{"formula": "monoclinic Cr5CsS8", "sg": "C2/m", "xc": "r2SCAN meta-GGA", "spin polarisation of the current along its most favourable direction [%]": 0.0, "maximum altermagnetic spin splitting [eV]": 0.00, "mean altermagnetic spin-splitting energy ⟨ΔE⟩ [eV]": 0.000}
{"formula": "clinopyroxene FeMgSi2O6", "sg": "C2/c", "xc": "r2SCAN+U", "spin polarisation of the current along its most favourable direction [%]": 0.0, "maximum altermagnetic spin splitting [eV]": 0.00, "mean altermagnetic spin-splitting energy ⟨ΔE⟩ [eV]": 0.000}
{"formula": "orthorhombic RuBaO2N", "sg": "Imma", "xc": "r2SCAN meta-GGA", "spin polarisation of the current along its most favourable direction [%]": 0.0, "maximum altermagnetic spin splitting [eV]": 0.00, "mean altermagnetic spin-splitting energy ⟨ΔE⟩ [eV]": 0.000}
{"formula": "tetragonal MnO", "sg": "P42/mnm", "xc": "r2SCAN+U", "spin polarisation of the current along its most favourable direction [%]": 0.0, "maximum altermagnetic spin splitting [eV]": 0.00, "mean altermagnetic spin-splitting energy ⟨ΔE⟩ [eV]": 0.000, "E(lowest non-altermagnetic order) − E(lowest altermagnetic order) [meV per magnetic atom]": -3.6}
{"formula": "monoclinic Cr3InZn2O8", "sg": "C2", "xc": "r2SCAN meta-GGA", "spin polarisation of the current along its most favourable direction [%]": 0.0, "maximum altermagnetic spin splitting [eV]": 0.00, "mean altermagnetic spin-splitting energy ⟨ΔE⟩ [eV]": 0.000, "E(lowest non-altermagnetic order) − E(lowest altermagnetic order) [meV per magnetic atom]": -0.4}
{"formula": "NiMnO(AsO4)", "sg": "C2/c", "xc": "r2SCAN+U", "spin polarisation of the current along its most favourable direction [%]": 0.0, "maximum altermagnetic spin splitting [eV]": 0.00, "mean altermagnetic spin-splitting energy ⟨ΔE⟩ [eV]": 0.000, "E(lowest non-altermagnetic order) − E(lowest altermagnetic order) [meV per magnetic atom]": -15.6}
{"formula": "monoclinic MnFeO5As", "sg": "C2/c", "xc": "r2SCAN+U", "spin polarisation of the current along its most favourable direction [%]": 0.0, "maximum altermagnetic spin splitting [eV]": 0.00, "mean altermagnetic spin-splitting energy ⟨ΔE⟩ [eV]": 0.000, "E(lowest non-altermagnetic order) − E(lowest altermagnetic order) [meV per magnetic atom]": -1.2}
{"formula": "tetragonal VRb2Br4F2", "sg": "I4/mmm", "xc": "r2SCAN+U+rVV10", "spin polarisation of the current along its most favourable direction [%]": 0.0, "maximum altermagnetic spin splitting [eV]": 0.00, "mean altermagnetic spin-splitting energy ⟨ΔE⟩ [eV]": 0.000}
{"formula": "LiMn2GaN", "sg": "P4/mmm", "xc": "r2SCAN meta-GGA", "spin polarisation of the current along its most favourable direction [%]": 24, "maximum altermagnetic spin splitting [eV]": 1.68, "mean altermagnetic spin-splitting energy ⟨ΔE⟩ [eV]": 0.429, "E(lowest non-altermagnetic order) − E(lowest altermagnetic order) [meV per magnetic atom]": 87.4}
{"formula": "monoclinic CoB2O4", "sg": "Pc", "xc": "r2SCAN+U", "spin polarisation of the current along its most favourable direction [%]": 0.0, "maximum altermagnetic spin splitting [eV]": 0.00, "mean altermagnetic spin-splitting energy ⟨ΔE⟩ [eV]": 0.000, "E(lowest non-altermagnetic order) − E(lowest altermagnetic order) [meV per magnetic atom]": -7.4}
{"formula": "monoclinic CrLi2F6", "sg": "P21/c", "xc": "r2SCAN+U", "spin polarisation of the current along its most favourable direction [%]": 0.0, "maximum altermagnetic spin splitting [eV]": 0.00, "mean altermagnetic spin-splitting energy ⟨ΔE⟩ [eV]": 0.000, "E(lowest non-altermagnetic order) − E(lowest altermagnetic order) [meV per magnetic atom]": -0.5}
{"formula": "monoclinic Mn2O3", "sg": "C2/c", "xc": "r2SCAN+U", "spin polarisation of the current along its most favourable direction [%]": 0.0, "maximum altermagnetic spin splitting [eV]": 0.00, "mean altermagnetic spin-splitting energy ⟨ΔE⟩ [eV]": 0.000, "E(lowest non-altermagnetic order) − E(lowest altermagnetic order) [meV per magnetic atom]": -45.4}